Computed values

Formula  Symmetry  Case  Theory  Remark  Peak relaxation-time-normalized power factor at 300 K [×10¹⁰ W/(m K² s)]  Peak relaxation-time-normalized power factor at 600 K [×10¹⁰ W/(m K² s)]  Peak relaxation-time-normalized power factor at 900 K [×10¹⁰ W/(m K² s)]
GaZr2(PO4)3  R-3c  holes  r2SCAN+SOC  The holes are so heavy that they may hop rather than move in bands, which the calculation assumes  6.0  4.6  3.8